η-AuSn$_4$ (Ccce) by PBEsol + SOC -> free-carrier plasma frequency 5.2 eV, r.m.s. band velocity at the Fermi level 0.76 ×10⁶ m/s, electron–phonon coupling-weighted log-average phonon energy ħω_log 7.0 meV, α²F(ω)/ω-weighted RMS phonon energy 9.4 meV, EPC constant λ × second moment of the phonon energy ⟨ω²⟩ 63 meV², phonon energy ħω where cumulative λ(ω) reaches λ/2 6.9 meV
C14 Laves phase YbMg$_2$ by DFT (r2SCAN) -> free-carrier plasma frequency 3.7 eV, r.m.s. band velocity at the Fermi level 0.43 ×10⁶ m/s, electron–phonon coupling-weighted log-average phonon energy ħω_log 13 meV, α²F(ω)/ω-weighted RMS phonon energy 18 meV, EPC constant λ × second moment of the phonon energy ⟨ω²⟩ 50 meV², phonon energy ħω where cumulative λ(ω) reaches λ/2 16 meV
shandite-type Rh$_3$Pb$_2$Se$_2$ by PBEsol + SOC -> free-carrier plasma frequency 2.8 eV, r.m.s. band velocity at the Fermi level 0.35 ×10⁶ m/s, N(E$_F$) for both spins 0.47 per eV per atom, electron–phonon mass-enhancement parameter λ 0.52, λ$_{tr}$ 0.56, λ$_{tr}$-weighted median phonon energy 8.3 meV
Sc$_3$Cu$_3$GeSi$_2$ (P$\bar{6}$2m) by DFT (r2SCAN) -> free-carrier plasma frequency 2.2 eV, r.m.s. band velocity at the Fermi level 0.42 ×10⁶ m/s, electron–phonon coupling-weighted log-average phonon energy ħω_log 22 meV, α²F(ω)/ω-weighted RMS phonon energy 27 meV, EPC constant λ × second moment of the phonon energy ⟨ω²⟩ 88 meV², phonon energy ħω where cumulative λ(ω) reaches λ/2 24 meV